crystal & symmetry & theory & share of polar phonons in the pure crystal's scattering of electrons at 900 K [%] & ratio of the best axis's peak power factor with electrons at 900 K by AMSET to the worst axis's at that doping & peak power factor with electrons at 900 K by AMSET along the best axis [μW/(cm K²)] & conductivity with 10¹⁹ electrons per cm³ at 900 K by AMSET [S/cm] & mobility with 10¹⁹ electrons per cm³ at 900 K by AMSET [cm²/(V s)] \\
\hline
La3GaO6 & Cmc21 & AMSET without the carriers' screening of phonons (r2SCAN's bands fitted to HSE06's, with spin-orbit coupling) & 100 & 2.1 & 1.4 & 5 & 3 \\